Within r2SCAN shifted to the HSE06 gap, CdP6N12H4 (space group Cmce) is found to have a long-wavelength refractive index of 1.94, a high-frequency dielectric constant ε∞ of 3.78, a refractive index at 589 nm of 1.97, a Δn(λ → ∞) of 0.034, a birefringence Δn at 589 nm of 0.039 and a reciprocal dispersive power of 47.

LaFeCoSi2 (space group I-4m2) was studied in r²SCAN, where its single-crystal elastic constant C11 equals 201 GPa, its single-crystal elastic constant C12 equals 26.1 GPa, its single-crystal elastic constant C13 equals 61.1 GPa, its single-crystal elastic constant C33 equals 129 GPa, its single-crystal elastic constant C44 equals 97.9 GPa and its single-crystal elastic constant C66 equals 87.0 GPa.